Calculated properties

Formula  Space group  Method  Result
C2 Hf2 Ti1  Pmmn  r2SCAN  ⟨q_Bader⟩(Hf) 1.69 e; ⟨q_Bader⟩(Ti) 0.96 e; ⟨q_Bader⟩(C) -2.17 e
Ba2 Bi2 In1  P4/mbm  r2SCAN+rVV10  ⟨q_Bader⟩(Ba) 1.23 e; ⟨q_Bader⟩(In) -0.41 e; ⟨q_Bader⟩(Bi) -1.02 e